* ordered In2Te2Se0.5S0.5 [P1]: r2SCAN+rVV10 formation energy from the elements -0.49 eV atom⁻¹
* shandite-type Sn2Rh3S2: SevenNet-l3i5 (machine-learned potential) formation energy from the elements -0.50 eV atom⁻¹
* Au3AsSe [R3m]: r2SCAN+D4 formation energy from the elements -0.05 eV atom⁻¹
* VRe2 [P-3m1]: r²SCAN formation energy from the elements -0.22 eV atom⁻¹